With r²SCAN, we obtain for Th<sub>2</sub>MgGe<sub>2</sub> (P4/mbm, No. 127) a total magnetic moment per formula unit of 0.00 μB.
Calculations on SrYMn<sub>2</sub>O<sub>6</sub> (Pmc2<sub>1</sub>, No. 26) with r²SCAN yield a total magnetic moment per formula unit of 7.0 μB.